PET-OMat-S (machine-learned potential) run on Pt2Mo2Ti3Hf (No. 107), +1.2% biaxial strain in the (110) plane (remark: without LO-TO splitting) finished: maximum zone-center phonon frequency (no LO-TO splitting) = 272 1/cm
r²SCAN+rVV10 run on Li(110) on Nb-ended NbB2(0001) (aluminium diboride structure) finished: interface separation energy = 2.32 J/m2, work of adhesion W_ad (at most 2γ_metal) = 1.10 J/m2, Young–Dupré contact angle = 0 degrees, interfacial distance = 2.49 Å